{"formula": "Hf7O16Zr", "sg": "P1", "case": "copper interstitial (Cu_i)", "xc": "the study of a defect (r2SCAN, against HSE06's band edges)", "defect formation energy E_f (EF at midgap, most favorable chemical potentials) [eV]": 3.48, "interstitial incorporation energy of copper from its elemental phase, with the Fermi level at the centre of the band gap [eV]": 3.48}
{"formula": "O4SiZn2-IV", "case": "lithium interstitial (Li_i)", "xc": "the study of a defect (r2SCAN, against HSE06's band edges)", "defect formation energy E_f (EF at midgap, most favorable chemical potentials) [eV]": -0.21, "ΔEf of the interstitial (EF at mid-gap, μ of the pure element) [eV]": -2.37}
{"formula": "In2PSb", "sg": "I-42d", "case": "calcium incorporated on the indium sublattice (Ca_In)", "xc": "the study of a defect (r2SCAN, against HSE06's band edges)", "defect formation energy E_f (EF at midgap, most favorable chemical potentials) [eV]": 1.55}
{"formula": "AgF2HI2K2", "sg": "C222_1", "case": "vacant hydrogen site (Va_H)", "xc": "the study of a defect (r2SCAN+rVV10, against HSE06's band edges, with one trapped carrier's self-interaction removed)", "defect formation energy E_f (EF at midgap, most favorable chemical potentials) [eV]": -0.15}